Cl2CrO2Sc (Pmm2) by r2SCAN+U+rVV10 → net moment 3.0 μB/formula unit
BiCaO5Ta (P21/c) by HSE06 hybrid DFT → net moment 0.00 μB/formula unit
NpOSe (P4/nmm) by r2SCAN meta-GGA (remark: doubtful: the cells may be in different spin or electronic states, so their differences needn't come from the stated change) → net moment 3.00 μB/formula unit
F6FeGaLi (P321) by PBE+U (remark: another spin order may be lower) → net moment 4.00 μB/formula unit
CsMo3S3 (P63/m) by r2SCAN+rVV10 → net moment 0.00 μB/formula unit
BeSe4Zn3 (I-42m) by r2SCAN meta-GGA → net moment 0.00 μB/formula unit
rhombohedral LaFeO3 (R-3c) by DFT (PBEsol) (remark: other calculations of this phase find no net moment) → net moment 2.92 μB/formula unit
NiFe2O4 (C2/m) by r2SCAN+U → net moment 0.00 μB/formula unit
CaCu3Ga (I4mm) by DFT (PBEsol) → net moment 0.00 μB/formula unit
As3Se2 (R-3m) by vdW-DF-cx → net moment 0.00 μB/formula unit
CEuOSi (P3m1) by DFT-LDA (remark: another spin order may be lower) → net moment 6.13 μB/formula unit
CsNaSn2P2 (P-3m1) by optB88-vdW → net moment 0.00 μB/formula unit
CaCu3Si3Y2 (P-6m2) by r2SCAN meta-GGA → net moment 0.00 μB/formula unit
corundum-type gallium(III) oxide by r2SCAN meta-GGA → net moment 0.00 μB/formula unit
EuNi2Sb2 (I4/mmm) by DFT-LDA (remark: other calculations of this phase find no net moment) → net moment 6.83 μB/formula unit
FeGdO4 (I41/amd) by r2SCAN+U → net moment 10.00 μB/formula unit